Simulation summary

When the Ca–Ge complex (Ca_Zr–Ge_Zr) in m-ZrO2 is calculated with HSE06 hybrid DFT (remark: the host may rearrange around Ca_Zr–Ge_Zr(0)), the metastable acceptor ionization energy (0/1-) is 1.72 eV and the metastable acceptor level (0/1-) below Ec is 3.49 eV. We ran r2SCAN meta-GGA on the Al–vacancy complex (Al_Ga–Vac_Zn) in InGaZnO4 (indium gallium zinc oxide) (P2/m, #10) (atomically ordered alloy) (remark: the host may rearrange around Al_Ga–v_Zn(+1); a lower state of Al_Ga–v_Zn(+1) may be missing; the host may rearrange around Al_Ga–v_Zn(0); Al_Ga–v_Zn can rearrange into a lower defect) and found that its metastable donor level (1+/0) above Ev is 0.02 eV. We ran r2SCAN meta-GGA on Na on Cd's site next to a vacancy of Te in zinc-blende CdTe (F-43m) and found that its metastable acceptor ionization energy (0/1-) is 0.50 eV. We ran HSE06 hybrid DFT on the Si–H complex (Si_Ga–H_i) in zinc-blende GaP and found that its metastable double donor level (2+/1+) above Ev is 1.14 eV, its metastable double donor level (2+/1+) below Ec is 1.10 eV, its metastable donor level (1+/0) above Ev is 0.02 eV and its metastable donor ionization energy (1+/0) is 2.21 eV. When the Al–vacancy complex (Al_Si–Vac_O) in sinoite (Si2N2O) is calculated with r2SCAN meta-GGA, the metastable donor level (1+/0) above Ev is 1.38 eV and the metastable acceptor ionization energy (0/1-) is 1.50 eV. We ran HSE06 hybrid DFT on the vacancy–H complex (Vac_C–H_i) in 4H-SiC and found that its metastable triple donor level (3+/2+) above Ev is 0.88 eV, its metastable triple donor level (3+/2+) below Ec is 2.26 eV, its metastable double donor level (2+/1+) above Ev is 0.75 eV and its metastable double donor level (2+/1+) below Ec is 2.39 eV. We ran HSE06 hybrid DFT on the Ge–Ge complex (Ge_La–Ge_La) in hexagonal La2O3 (P-3m1, #164) (remark: some electrons of Ge_La–Ge_La(-4) may be the host's own; Ge_La–Ge_La(-4) may not be converged; the host may rearrange around Ge_La–Ge_La(-4)) and found that its metastable transition level (3-/4-) above Ev is 4.14 eV and its metastable transition level (3-/4-) below Ec is 1.17 eV. We ran r2SCAN meta-GGA on Si on Y's site next to Si on Y's site in cubic Y2O3 (Ia-3) and found that its metastable double donor level (2+/1+) above Ev is 3.92 eV. We ran r2SCAN meta-GGA on F on O's site next to Si on Ge's site in α-quartz GeO2 (P3121) and found that its metastable donor level (1+/0) above Ev is 3.64 eV. When the Al–Na complex (Al_Si–Na_i) in α-quartz SiO2 (P3_221, #154) is calculated with HSE06 hybrid DFT (remark: the host may rearrange around Al_Si–Na_i(-2); some electrons of Al_Si–Na_i(-2) may be the host's own), the metastable double acceptor level (1-/2-) above Ev is 6.57 eV and the metastable double acceptor level (1-/2-) below Ec is 1.22 eV.